Calculated properties

| compound | symmetry | method | result |
|---|---|---|---|
| UHBr6 | P-1 | r2SCAN+rVV10 | sizes of spin moments (with spin-orbit coupling, U) 1.09 μB |
| Ce₄UO₁₀ | I4/m | r2SCAN+U | sizes of spin moments (with spin-orbit coupling, U) 0.78 μB; net spin moment (with spin-orbit coupling) 1.83 μB per formula unit |
| MnSn₃ | Cmce | r²SCAN | sizes of spin moments (with spin-orbit coupling, Mn) 3.64 μB |
| K3Pb2US6 | C2/m | r2SCAN+rVV10 | sizes of spin moments (with spin-orbit coupling, U) 1.10 μB; net spin moment (with spin-orbit coupling) 0.93 μB per formula unit |
| Fr₃CrH₆ | Fm3̄m | r²SCAN | sizes of spin moments (with spin-orbit coupling, Cr) 2.18 μB |
| KTl4Np3O12 | Im-3m | r²SCAN | sizes of spin moments (with spin-orbit coupling, Np) 0.55 μB |
| Tl₂Cu₂AuBr₆ | P1̄ | r2SCAN+rVV10 | sizes of spin moments (with spin-orbit coupling, Au) 0.24 μB |
| Zr₂NiSb | P2₁/m | r²SCAN | sizes of spin moments (with spin-orbit coupling, Ni) 0.17 μB |